Task: estimate the r2SCAN+rVV10 with HSE06 band edges result for a scandium antisite on the bismuth site in BiScTe₃ (R3m) (under the most favorable growth conditions for the defect).
Answer: defect formation energy at the valence band maximum (q = 0) 0.21 eV

Task: estimate the r2SCAN with HSE06 band edges result for a nitrogen substitutional on sulfur in Cu₂HgSiTeS₃ (Cm) (under growth conditions most conducive to the defect, on the 2a site at (0.89, 0, 0.73)) (remark: further charges may be stable).
Answer: defect formation energy at the valence band maximum (q = 0) 2.75 eV and defect formation energy at the valence band maximum (q = -1) 3.33 eV